1. MnGa4O8 (C2/m): r2SCAN+U mean Mn on-site force constant 451 N/m, mean Ga on-site force constant 328 N/m, mean O on-site force constant 263 N/m
2. GeP2Se6 (No. 146): r2SCAN+rVV10 mean Ge on-site force constant 113 N/m, mean P on-site force constant 277 N/m, mean Se on-site force constant 116 N/m
3. Ag2FeGaO4 (No. 164): r2SCAN+U mean Ag on-site force constant 138 N/m, mean Fe on-site force constant 238 N/m, mean Ga on-site force constant 255 N/m, mean O on-site force constant 206 N/m
4. AlGeTe3 (No. 162): r2SCAN+rVV10 mean Al on-site force constant 78 N/m, mean Ge on-site force constant 192 N/m, mean Te on-site force constant 98 N/m
5. RuGa3 (No. 136): DFT-r2SCAN mean Ru on-site force constant 299 N/m, mean Ga on-site force constant 122 N/m
6. Y3AuS6 (P-1): DFT-r2SCAN mean Y on-site force constant 121 N/m, mean Au on-site force constant 225 N/m, mean S on-site force constant 121 N/m
7. r-BS (No. 166): r2SCAN+rVV10 mean B on-site force constant 308 N/m, mean S on-site force constant 264 N/m
8. Cs2SiF6 (No. 225): DFT-r2SCAN mean Cs on-site force constant 35 N/m, mean Si on-site force constant 626 N/m, mean F on-site force constant 169 N/m
9. ordered Mg0.5Hg0.5Se0.5S0.5 (No. 160): r2SCAN+rVV10 mean Mg on-site force constant 94 N/m, mean Hg on-site force constant 80 N/m, mean Se on-site force constant 120 N/m, mean S on-site force constant 110 N/m
10. As2O2Cl6 (No. 14): r2SCAN+rVV10 mean As on-site force constant 462 N/m, mean O on-site force constant 272 N/m, mean Cl on-site force constant 105 N/m
11. defect chalcopyrite HgGa2Se4 (I-4): r2SCAN+rVV10 mean Hg on-site force constant 73 N/m, mean Ga on-site force constant 156 N/m, mean Se on-site force constant 129 N/m
12. ordered CuInSe1.5S0.5 (No. 5): DFT-r2SCAN mean Cu on-site force constant 57 N/m, mean In on-site force constant 135 N/m, mean Se on-site force constant 128 N/m, mean S on-site force constant 138 N/m
13. PdVO4 (No. 109): DFT-r2SCAN mean Pd on-site force constant 536 N/m, mean V on-site force constant 260 N/m, mean O on-site force constant 222 N/m
14. CaGe3 (I4/mmm): DFT-r2SCAN mean Ca on-site force constant 61 N/m, mean Ge on-site force constant 73 N/m
15. K2SiO2(NH2)2 (No. 14): DFT-r2SCAN mean K on-site force constant 44 N/m, mean Si on-site force constant 703 N/m, mean O on-site force constant 248 N/m, mean N on-site force constant 640 N/m, mean H on-site force constant 258 N/m
16. CuBe2GaSe4 (No. 121): DFT-r2SCAN mean Cu on-site force constant 79 N/m, mean Be on-site force constant 105 N/m, mean Ga on-site force constant 170 N/m, mean Se on-site force constant 159 N/m
17. KIO3 (No. 161): DFT-r2SCAN mean K on-site force constant 28 N/m, mean I on-site force constant 643 N/m, mean O on-site force constant 198 N/m
18. AgHg2GaS4 (I-42m): DFT-r2SCAN mean Ag on-site force constant 43 N/m, mean Hg on-site force constant 65 N/m, mean Ga on-site force constant 170 N/m, mean S on-site force constant 128 N/m
19. Sr6BiAl(BO3)6 (No. 148): DFT-r2SCAN mean Sr on-site force constant 116 N/m, mean Bi on-site force constant 198 N/m, mean Al on-site force constant 285 N/m, mean B on-site force constant 618 N/m, mean O on-site force constant 301 N/m
20. AgCuSe (No. 63): DFT-r2SCAN mean Ag on-site force constant 59 N/m, mean Cu on-site force constant 64 N/m, mean Se on-site force constant 131 N/m
21. orthorhombic BaSi2O5: DFT-r2SCAN mean Ba on-site force constant 84 N/m, mean Si on-site force constant 759 N/m, mean O on-site force constant 340 N/m
22. ZnMnF6 (R-3): r2SCAN+U mean Zn on-site force constant 164 N/m, mean Mn on-site force constant 633 N/m, mean F on-site force constant 152 N/m
23. SmCrO3 (No. 62): r2SCAN+U mean Sm on-site force constant 218 N/m, mean Cr on-site force constant 373 N/m, mean O on-site force constant 203 N/m
24. ZrSn2Se4 (Pbam): r2SCAN+rVV10 mean Zr on-site force constant 123 N/m, mean Sn on-site force constant 83 N/m, mean Se on-site force constant 97 N/m